Pb2Sn2SSe2Te [#25] was studied in r2SCAN+SOC, where its volume of the conventional unit cell equals 239.6 Å³, its number of formula units Z equals 1 and its volume per atom equals 29.95 Å³.
Within GGA-PBE, Cd2SrP2 [#164] is found to have a volume of the conventional unit cell of 121.6 Å³, a number of atoms in the cell of 5 and a volume per atom of 24.32 Å³.
InPd2Ca2 [#127] was studied in r²SCAN, where its volume of the conventional unit cell equals 225.7 Å³ and its number of atoms in the cell equals 10.
Within r²SCAN, TeO2 [#43] is found to have a volume of the conventional unit cell of 380.2 Å³ and a number of formula units Z of 8.
Within rVV10, C56H62Ge2 [#2] is found to have a volume of the conventional unit cell (120 atoms) of 1089 Å³.
BiIn2LiI6 [#146] was studied in HSE, where its volume of the conventional unit cell (hexagonal axes, 30 atoms) equals 1403 Å³ and its volume per atom equals 46.77 Å³.
LaCsS2 [#160] was studied in GGA-PBEsol, where its volume of the conventional unit cell (hexagonal axes) equals 378.6 Å³ and its number of formula units Z equals 3.
In7Pd16Zr6 [#225] was studied in r²SCAN, where its volume of the conventional unit cell equals 2097 Å³ and its number of atoms in the cell equals 116.